Lu2FeGaC (space group P4/mmm) was studied in HSE06, where its unit cell volume equals 83.41 Å³, its number of atoms in the cell equals 5 and its volume per atom equals 16.68 Å³.
LaAuAl (space group C2/m) was studied in PBEsol, where its unit cell volume equals 291.7 Å³, its number of formula units Z equals 4 and its volume per atom equals 24.31 Å³.
SnSi2O6 (space group C2) was studied in PBE, where its unit cell volume equals 267.6 Å³, its number of atoms in the cell equals 18 and its volume per atom equals 14.86 Å³.
Within PBEsol, Cd3SeTe2 (space group C2) is found to have a unit cell volume of 341.6 Å³, a number of formula units Z of 2 and a volume per atom of 28.46 Å³.
ordered TaVGe0.5Si0.5 (space group P4mm) was studied in AM05, where its unit cell volume equals 87.34 Å³, its number of atoms in the cell equals 6 and its volume per atom equals 14.56 Å³.
LaInCN2O2 (space group P3m1) was studied in PBEsol, where its unit cell volume equals 101.2 Å³ and its number of formula units Z equals 1.
Within r²SCAN, Ti2CoAl3 (space group P63/mmc) is found to have a unit cell volume (12 atoms) of 176.9 Å³.
Within PBEsol, GePb9 (space group R3m) is found to have a unit cell volume (hexagonal axes, 30 atoms) of 1178 Å³.
Within PET-OMAD-S (machine-learned potential), NaCl-type mercuric oxide is found to have a unit cell volume (8 atoms) of 112.6 Å³.
ordered Mg0.5Zn0.5S0.75Se0.25 (space group P3m1) was studied in PBE, where its unit cell volume (8 atoms) equals 184.4 Å³.
BaMg2Cu (space group Cmcm) was studied in r²SCAN, where its unit cell volume (Z = 4) equals 440.2 Å³.
SrOsO4 (space group Pbcm) was studied in r²SCAN, where its unit cell volume equals 299.5 Å³ and its number of formula units Z equals 4.
SrPtIn2 (space group P21/m) was studied in SevenNet-l3i5 (machine-learned potential), where its unit cell volume equals 202.1 Å³ and its number of formula units Z equals 2.
Within PBE, CO2 (space group P6222) is found to have a unit cell volume of 74.37 Å³ and a number of formula units Z of 3.
AtBr2F (space group Cmc21) was studied in HSE06+D3 (remark: doubtful: it relaxed to a cell whose proportions differ from the given one's by over 8%), where its unit cell volume (Z = 4) equals 504.4 Å³.
Within r²SCAN, Pd5Pt5Al2 (space group C2/m) is found to have a unit cell volume of 354.5 Å³, a number of formula units Z of 2 and a volume per atom of 14.77 Å³.
hexagonal Pd2Ge (space group P-62m) was studied in SG4, where its unit cell volume (Z = 3) equals 132.3 Å³.
Cr7C3 (space group Pnma) was studied in HSEsol, where its unit cell volume equals 421.2 Å³ and its number of atoms in the cell equals 40.
Within HSE06, LaAgOTe (space group P4/nmm) is found to have a unit cell volume (8 atoms) of 178.7 Å³.
FePdNi6 (space group P-6m2) was studied in EAM (force field), where its unit cell volume (8 atoms) equals 92.83 Å³ and its volume per atom equals 11.60 Å³.
β-NaFeO2-type zinc germanium nitride was studied in r2SCAN+D3, where its unit cell volume (16 atoms) equals 179.7 Å³ and its volume per atom equals 11.23 Å³.
Within r2SCAN+rVV10, HfSn2S2Se4 (space group P3m1) is found to have a unit cell volume of 223.5 Å³ and a number of atoms in the cell of 9.
Gd3LuPa4O16 (space group P-4m2) was studied in r²SCAN, where its unit cell volume equals 312.0 Å³, its number of formula units Z equals 1 and its volume per atom equals 13.00 Å³.
Within TM, BaHBrCl (space group Pm) is found to have a unit cell volume of 210.7 Å³ and a number of formula units Z of 2.
NiVSb2 (space group P63/mmc) was studied in r²SCAN, where its unit cell volume (Z = 2) equals 146.6 Å³.
Within PBEsol, CoRuCu10 (space group Pm) is found to have a unit cell volume (Z = 1) of 137.7 Å³ and a volume per atom of 11.47 Å³.
iridarsenite (iridium diarsenide) was studied in LDA, where its unit cell volume (Z = 4) equals 205.3 Å³.
Within PBEsol, B2 AlRu (space group Pm-3m) is found to have a unit cell volume of 26.45 Å³ and a number of atoms in the cell of 2.
Within MACE-MPA-0 (machine-learned potential), La3AgO6 (space group P2/m) is found to have a unit cell volume (Z = 1) of 158.9 Å³.
Zr2As2Te (space group Immm) was studied in PBEsol, where its unit cell volume (Z = 2) equals 249.5 Å³ and its volume per atom equals 24.95 Å³.
Within HISS, KRb2Cu3P2 (space group R-3m) is found to have a unit cell volume (hexagonal axes, 24 atoms) of 617.4 Å³.
SrSn2As2 (space group R-3m) was studied in r2SCAN+rVV10, where its unit cell volume (hexagonal axes) equals 412.7 Å³ and its number of atoms in the cell equals 15.